DFT results

Compound; Space group; Theory; Reflection dip wavelength λ_dip [nm]; Reflectivity at the dip [%]
SbTe4Y5; I4/mmm; r2SCAN+rVV10; 580; 20